First-principles data

[MACE-MPA-0 (machine-learned potential)] MoCrC2 (P-3m1): volume of the unit cell = 37.94 Å³, number of formula units Z = 1, volume per atom = 9.484 Å³